Simulation summary

Crystal & Space group & Method & Result \\
\hline
Bi$_2$Cl$_2$OS & Pmc2$_1$ & r2SCAN+rVV10 & E above hull 77 meV/atom; cohesive energy of the solid 3.36 eV per atom; volumetric mass density 6.70 g cm⁻³; formation energy per atom including spin-orbit coupling -0.958 eV per atom \\
C$_8$H$_7$N$_3$ & P2$_1$/c & r2SCAN+rVV10 & E above hull 224 meV/atom; cohesive energy of the solid 5.10 eV per atom; volumetric mass density 1.46 g cm⁻³ \\
H$_4$S$_3$Sr & Pmc2$_1$ & r2SCAN+rVV10 & E above hull 0.0 meV/atom; cohesive energy of the solid 3.32 eV per atom; volumetric mass density 2.30 g cm⁻³ \\
BaTi6O11 & Cmc21 & r2SCAN+U & E above hull 24 meV/atom; volumetric mass density 4.69 g cm⁻³ \\